Simulation summary

| formula | space group | method | result |
|---|---|---|---|
| PtMnO2 | P4/mmm | GGA-PBE | volume of the unit cell 46.94 Å³; number of atoms in the cell 4 |
| FeNiSb4 | P21/c | r²SCAN | unit cell volume (Z = 2) 250.7 Å³ |
| MgCaO2 | Pmmn | optB88-vdW | unit-cell volume 94.92 Å³; number of atoms in the cell 8; volume per atom 11.86 Å³ |
| Ga2Al2As3P | Pm | GGA-PBEsol | volume of the conventional unit cell (8 atoms) 177.2 Å³; volume per atom 22.15 Å³ |
| Re3B | Cmcm | AM05 | cell volume V 194.5 Å³; number of atoms in the cell 16; volume per atom 12.16 Å³ |
| Pt2Ag | P-3m1 | r²SCAN | unit cell volume (3 atoms) 47.28 Å³ |
| ZrWN | Cm | r²SCAN | unit cell volume 248.3 Å³; number of atoms in the cell 18 |
| Sr2SnS3Se | Ama2 | PBEsol0+SOC | cell volume V 762.4 Å³; number of atoms in the cell 28 |
| CsGdHgSe3 | Cmcm | HSEsol | unit cell volume 745.7 Å³; number of atoms in the cell 24 |
| Na2CaHfH8 | I-4 | r²SCAN | unit cell volume 283.2 Å³; number of formula units Z 2; volume per atom 11.80 Å³ |
| Ba2Pt6SiAs | R-3m | r²SCAN | unit cell volume (hexagonal axes, 30 atoms) 638.3 Å³ |
| Sr3RhAmO6 | R-3c | r²SCAN | unit-cell volume (hexagonal axes, Z = 6) 960.3 Å³; volume per atom 14.55 Å³ |
| Sr2HfLaO6 | Fm-3m | MACE-MPA-0 (machine-learned potential) | unit cell volume 672.0 Å³; number of formula units Z 4 |
| AuCu2 | I4/mmm | GGA-PBEsol | volume of the conventional unit cell 79.64 Å³; number of formula units Z 2; volume per atom 13.27 Å³ |
| Mg23Cd7AuGaO32 | Cm | r²SCANh | unit cell volume 1635 Å³; number of formula units Z 2 |
| BaClBr | R-3m | r²SCAN | unit cell volume (hexagonal axes) 643.0 Å³; number of atoms in the cell 18 |
| NbMo2 | I4/mmm | PET-MAD-S 1.6 (machine-learned potential) | cell volume V (Z = 2) 98.81 Å³; volume per atom 16.47 Å³ |
| ThMn2P2 | P21/m | r²SCAN | volume of the conventional unit cell (Z = 2) 162.0 Å³ |
| DyTiFe5Co6 | Imm2 | r²SCAN | cell volume (26 atoms) 334.1 Å³ |
| Cs2CaI3Cl | Immm | PET-MAD-S 1.6 (machine-learned potential) | unit-cell volume 651.1 Å³; number of formula units Z 2 |
| CuFeNbO6 | P42nm | r²SCAN+U | unit-cell volume 189.4 Å³; number of atoms in the cell 18 |
| Ce3HfO8 | P4/mmm | r²SCAN | cell volume V (12 atoms) 151.9 Å³ |
| HfSnS2Se2 | Pm | PET-OMAD-S+D3(BJ) (machine-learned potential) | cell volume 133.0 Å³; number of atoms in the cell 6 |
| GeTiCSn | Pmm2 | GGA-PBE | cell volume V (4 atoms) 78.40 Å³ |
| Ta4Ru2N3 | C2/m | r²SCAN | unit cell volume (Z = 2) 229.7 Å³ |
| SrS4 | C2/c | SevenNet-l3i5 (machine-learned potential) | unit cell volume 462.9 Å³; number of formula units Z 4 |
| V6Ge2C | P-62m | r²SCAN | volume of the conventional unit cell 112.0 Å³; number of formula units Z 1; volume per atom 12.44 Å³ |
| GaScN2 | R-3m | PET-MAD-S 1.6 (machine-learned potential) | unit cell volume (hexagonal axes) 247.3 Å³; number of atoms in the cell 24; volume per atom 10.30 Å³ |
| B82 Ni2In | - | GGA-PBEsol | cell volume (6 atoms) 80.79 Å³ |
| TaTiN2 | Imm2 | r²SCAN | cell volume V (8 atoms) 82.40 Å³ |
| Bi2As3P3S12 | Pm | rVV10 | cell volume 462.5 Å³; number of atoms in the cell 20 |
| Pb2ZrSnO6 | Pmm2 | SevenNet-0 (machine-learned potential) | volume of the unit cell 147.5 Å³; number of formula units Z 1 |